According to DFT-r2SCAN, Ag<sub>4</sub>Al<sub>7</sub>Ba<sub>3</sub> (space group C2/m) has an average atomic basin volume of barium from Bader analysis of 28.1 Å³, an average atomic basin volume of silver from Bader analysis of 30.7 Å³ and an average atomic basin volume of aluminum from Bader analysis of 19.8 Å³.